Simulation summary

| Compound | Symmetry | Functional | Result |
|---|---|---|---|
| HfZrMoGa | P4mm, tetragonal | vdW-DF3-opt2 | unit cell volume 72.80 Å³; number of atoms in the cell 4 |
| Zn4Se2STe | I-42m, tetragonal | r2SCAN-L | unit cell volume 373.1 Å³; number of formula units Z 2 |
| C5RuSe5 | C2/c, monoclinic | r2SCAN+rVV10 | unit cell volume (Z = 4) 1116 Å³; volume per atom 25.36 Å³ |
| Tl4Dy3YS8 | R-3m, rhombohedral | r2SCAN+rVV10 | unit cell volume (hexagonal axes) 1232 Å³; number of atoms in the cell 48 |
| MnCr(PO4)2 | P21/m, monoclinic | r2SCAN+U | unit cell volume (24 atoms) 264.0 Å³; volume per atom 11.00 Å³ |
| Pd5Zn2Si | Pbam, orthorhombic | PET-OMAD-S (machine-learned potential) | unit cell volume (Z = 2) 221.3 Å³ |
| MgHg3S4 | P-43m | DFT (r2SCAN) | unit cell volume 201.1 Å³; number of formula units Z 1 |
| Li2TaBiN4 | C2/m, monoclinic | DFT (PBE) | unit cell volume (Z = 2) 193.5 Å³ |